DFT results

Crystal & Space group & Method & Remark & Result & measured \\
\hline
MnCo$_{2}$P & Fm$\bar{3}$m & r2SCAN meta-GGA & - & largest atomic moment 3.35 μB; magnetisation 1.61 T; size of the spin polarisation at Fermi level 100 %; lead of parallel spins over the best other order 189.2 meV per magnetic atom & - \\
Tl$_{2}$Pd$_{2}$O$_{5}$ & P4$_{2}$/mmc & r2SCAN meta-GGA & the magnetic order is undecided & largest atomic moment 0.11 μB; magnetisation 0.03 T; size of the spin polarisation at Fermi level 68 % & - \\
ScNi$_{2}$Pd$_{4}$ & Pmma & r2SCAN meta-GGA & the magnetic order is undecided & largest atomic moment 0.83 μB; magnetisation 0.18 T; size of the spin polarisation at Fermi level 43 %; lead of parallel spins over the best other order 0.0 meV per magnetic atom & - \\
AlRuVO$_{5}$ & Cc & r2SCAN+U & - & largest atomic moment 0.97 μB; magnetisation 0.00 T; lead of parallel spins over the best other order -34 meV per magnetic atom & - \\
Ti$_{4}$VN$_{4}$ & I4/m & r2SCAN meta-GGA & - & largest atomic moment 1.23 μB; magnetisation 0.18 T; size of the spin polarisation at Fermi level 36 %; lead of parallel spins over the best other order 45 meV per magnetic atom & - \\
ScVPt$_{6}$ & Fm$\bar{3}$m & r2SCAN meta-GGA & - & largest atomic moment 1.67 μB; magnetisation 0.11 T; size of the spin polarisation at Fermi level 43 %; lead of parallel spins over the best other order 64.7 meV per magnetic atom & - \\
GdNbO4 & C2/c & r2SCAN meta-GGA & - & largest atomic moment 6.88 μB; magnetisation 0.00 T; lead of parallel spins over the best other order -1 meV per magnetic atom & - \\
TiCr2In & P4mm & r2SCAN meta-GGA & the magnetic order is undecided & largest atomic moment 3.00 μB; magnetisation 0.00 T; size of the spin polarisation at Fermi level 0.00 % & - \\
CsTi$_{9}$In$_{2}$Bi$_{5}$ & Amm2 & r2SCAN+rVV10 & the magnetic order is undecided & largest atomic moment 1.01 μB; magnetisation 0.13 T; size of the spin polarisation at Fermi level 1 % & - \\
CoRhBi$_{2}$ & Pmm2 & r2SCAN+rVV10 & the magnetic order is undecided & largest atomic moment 1.83 μB; magnetisation 0.25 T; size of the spin polarisation at Fermi level 27 %; lead of parallel spins over the best other order 2.1 meV per magnetic atom & - \\
Fe7Ni2 & P-3m1 & r2SCAN meta-GGA & - & largest atomic moment 3.02 μB; magnetisation 2.38 T; size of the spin polarisation at Fermi level 52 %; lead of parallel spins over the best other order 119 meV per magnetic atom & - \\
Ni2V4O9 & Cc & r2SCAN+U & the magnetic order is undecided & largest atomic moment 1.65 μB; magnetisation 0.16 T; lead of parallel spins over the best other order -22 meV per magnetic atom & - \\
Ba$_{8}$O$_{7}$ & Fm$\bar{3}$m & optB86b-vdW & the magnetic order is undecided & largest atomic moment 0.04 μB; magnetisation 0.04 T; size of the spin polarisation at Fermi level 3 % & - \\
Sc2Hf4SnSb & Amm2 & r2SCAN meta-GGA & the magnetic order is undecided & largest atomic moment 0.16 μB; magnetisation 0.04 T; size of the spin polarisation at Fermi level 1 %; lead of parallel spins over the best other order 3 meV per magnetic atom & - \\
B6Co12Dy & #166 & r2SCAN meta-GGA & 4f moments left out & largest atomic moment 1.35 μB; magnetisation 0.60 T; size of the spin polarisation at Fermi level 30 %; lead of parallel spins over the best other order 5 meV per magnetic atom & saturation moment per atom = 0.311 μB (SrNi12B6 type, 4.2 K) \\
HgTa$_{2}$S$_{4}$ & P1 & r2SCAN+rVV10 & - & largest atomic moment 0.29 μB; magnetisation 0.00 T; size of the spin polarisation at Fermi level 0.00 %; lead of parallel spins over the best other order -10 meV per magnetic atom & - \\
Mo$_{4}$RuB$_{4}$ & C2/m & r2SCAN meta-GGA & the magnetic order is undecided & largest atomic moment 0.26 μB; magnetisation 0.00 T; size of the spin polarisation at Fermi level 0.00 %; lead of parallel spins over the best other order -0.5 meV per magnetic atom & - \\
SrMn$_{2}$Sb$_{2}$ & I4/mmm & r2SCAN meta-GGA & - & largest atomic moment 4.11 μB; magnetisation 0.00 T; lead of parallel spins over the best other order -304 meV per magnetic atom & - \\
Ni$_{31}$In & I4/mmm & r2SCAN meta-GGA & - & largest atomic moment 0.84 μB; magnetisation 0.75 T; size of the spin polarisation at Fermi level 76 %; lead of parallel spins over the best other order 29 meV per magnetic atom & - \\
SnV$_{6}$O$_{12}$ & R$\bar{3}$ & r2SCAN meta-GGA & the magnetic order is undecided & largest atomic moment 1.33 μB; magnetisation 0.61 T; size of the spin polarisation at Fermi level 100 %; lead of parallel spins over the best other order 1 meV per magnetic atom & - \\
Y$_{7}$ScCr$_{8}$Te$_{8}$O$_{48}$ & P$\bar{1}$ & r2SCAN+U & - & largest atomic moment 2.42 μB; magnetisation 0.00 T; lead of parallel spins over the best other order -6 meV per magnetic atom & - \\
ScZrV2O6 & R3 & r2SCAN meta-GGA & - & largest atomic moment 1.83 μB; magnetisation 0.00 T; lead of parallel spins over the best other order -4 meV per magnetic atom & - \\
colquiriite-type LiCaCrF$_{6}$ & - & r2SCAN+U & the magnetic order is undecided & largest atomic moment 2.41 μB; magnetisation 0.32 T; lead of parallel spins over the best other order 0.0 meV per magnetic atom & - \\
Ti2VN3 & Immm & r2SCAN meta-GGA & - & largest atomic moment 1.35 μB; magnetisation 0.00 T; size of the spin polarisation at Fermi level 0.00 %; lead of parallel spins over the best other order -56 meV per magnetic atom & - \\